We ran hybrid DFT (HSE06) on Ag2InMnO4 (space group C2/m, no. 12) and found that its total magnetic moment is 0.00 μB/formula unit.

When Fe2Ge (space group I4/mmm, no. 139) is calculated with DFT (r2SCAN), the total magnetic moment is 5.24 μB/formula unit.

When L12 CrPt3 is calculated with AM05, the total magnetic moment is 2.6 μB/formula unit.

We ran vdW-DF on Br4O4Sc3V (space group Fmm2, no. 42) (remark: another spin order may be lower) and found that its total magnetic moment is 2.00 μB/formula unit.

When Hg4SiSe6 (space group Cc) is calculated with r2SCAN+rVV10, the total magnetic moment is 0.00 μB/formula unit.

When KP2Pa (space group R-3m, no. 166) is calculated with HSEsol, the total magnetic moment is 0.00 μB/formula unit.

When W2ReC3 (space group P-62c) is calculated with DFT (r2SCAN), the total magnetic moment is 0.00 μB/formula unit.

When AlO4Os (space group P21/c, no. 14) is calculated with hybrid DFT (HSE06) (remark: other calculations of this phase find no net moment), the total magnetic moment is 1.00 μB/formula unit.

We ran DFT (r2SCAN) on Ca2N3P (space group Cmc21, no. 36) and found that its total magnetic moment is 0.00 μB/formula unit.

When Ruddlesden–Popper Br4Cs2Pb is calculated with r2SCAN+rVV10, the total magnetic moment is 0.00 μB/formula unit.

When Fe3NiSc2Si4 (space group Pma2, no. 28) is calculated with DFT (PBE) (remark: another spin order may be lower), the total magnetic moment is 1.35 μB/formula unit.

We ran DFT (r2SCAN) on Ba4PbSb2 (space group I-42d, no. 122) and found that its total magnetic moment is 0.00 μB/formula unit.

We ran DFT (r2SCAN) on Cd4S5Se3 (space group R3, no. 146) and found that its total magnetic moment is 0.00 μB/formula unit.

When Cl6MoZn (space group R-3, no. 148) is calculated with DFT (PBEsol) (remark: another spin order may be lower), the total magnetic moment is 2.0 μB/formula unit.

When Li2Pb2Te3 (space group R-3m, no. 166) is calculated with HSE06+D3, the total magnetic moment is 0.00 μB/formula unit.

We ran r2SCAN+rVV10 on BiNaTe2 (space group Fd-3m, no. 227) and found that its total magnetic moment is 0.00 μB/formula unit.

When MnP-type nickel germanide is calculated with r2SCAN+rVV10, the total magnetic moment is 0.00 μB/formula unit.

We ran r2SCAN+U on Fe3Li5O16P4 (space group P21/c, no. 14) (remark: the magnetic order is undecided) and found that its total magnetic moment is 5.00 μB/formula unit.

We ran DFT (r2SCAN) on BaMg4Ge3 (space group P4/mmm) and found that its total magnetic moment is 0.00 μB/formula unit.

We ran DFT (r2SCAN) on As2ScYb (space group R-3m, no. 166) and found that its total magnetic moment is 0.00 μB/formula unit.

We ran r2SCANh on Ag16HfO48Ta14U (space group R3, no. 146) and found that its total magnetic moment is 0.00 μB/formula unit.

When Cl8Co2Np (space group C2/c, no. 15) is calculated with r2SCAN+U+rVV10, the total magnetic moment is 3.00 μB/formula unit.

When HgSi2O5 (space group P-1) is calculated with r2SCAN0, the total magnetic moment is 0.00 μB/formula unit.

When CaNiO3 (space group I4/mcm) is calculated with HSEsol, the total magnetic moment is 0.00 μB/formula unit.

We ran r2SCAN0 on Mg2O3Sr (space group Cmc21, no. 36) and found that its total magnetic moment is 0.00 μB/formula unit.

When CaPb3Sr5 (space group Imm2, no. 44) is calculated with DFT (r2SCAN), the total magnetic moment is 0.00 μB/formula unit.

We ran DFT (PBEsol) on Ga4GdGe2Ni (space group R-3m, no. 166) (remark: another spin order may be lower) and found that its total magnetic moment is 6.95 μB/formula unit.

When Br4Tl2V (space group Pbam, no. 55) is calculated with r2SCAN+U+rVV10, the total magnetic moment is 3.00 μB/formula unit.

When BaN2Zn2 (space group I4/mcm, no. 140) is calculated with hybrid DFT (HSE06), the total magnetic moment is 0.00 μB/formula unit.

When GaMn2V (space group P4/mmm, no. 123) is calculated with DFT (PBEsol) (remark: doubtful), the total magnetic moment is 2.04 μB/formula unit.

When Fe3PdPt2 (space group P3m1, no. 156) is calculated with r2SCAN+rVV10 (remark: another spin order may be lower), the total magnetic moment is 10.18 μB/formula unit.

We ran DFT (r2SCAN) on PtRuU4 (space group P1, no. 1) and found that its total magnetic moment is 0.00 μB/formula unit.